Compound	Space group	Functional	Formation energy [eV atom⁻¹]
tetragonal ZrAuGe2	#129	r2SCAN	-0.4